DFT results

Cs3Mn2Cl7 [I4/mmm] by r2SCAN+U+rVV10 => formation energy -2.0 eV/atom
tetragonal Sc₈Co₆GaGe [I4/mmm] by r2SCAN (remark: doubtful: it includes the strain energy of another functional's geometry) => formation energy -0.4 eV/atom
Ni2P [P-62m] by HSEsol => formation energy -0.6 eV/atom; vs experiment: formation enthalpy = -44 kcal/mol (298 K)
tetragonal Mg₄Pt₁₅In [P4/mmm] by r2SCAN => formation energy -0.6 eV/atom
monoclinic Au₇Sn₂Ge₂ [C2/m] by r2SCAN => formation energy 0.1 eV/atom
orthorhombic Co₆OF₁₁ [Amm2] by r2SCAN+U => formation energy -2.2 eV/atom
tetragonal MgPd₂ [I4/mmm] by r2SCAN => formation energy -0.5 eV/atom
triclinic InPuCl₅ [P1] by r2SCAN+U => formation energy -1.9 eV/atom
orthorhombic Y₂NiZnSi₂ [Pmm2] by PBEsol => formation energy -0.8 eV/atom
monoclinic Cd₃Cu₂ZnO₆ [C2] by BLYP (remark: doubtful) => formation energy -1.0 eV/atom
monoclinic K₄Fe₄(PO₄)₅ [Cc] by r2SCAN+U => formation energy -2.3 eV/atom
monoclinic BaGe₃TeSe₃ [Cm] by PBEsol => formation energy -0.6 eV/atom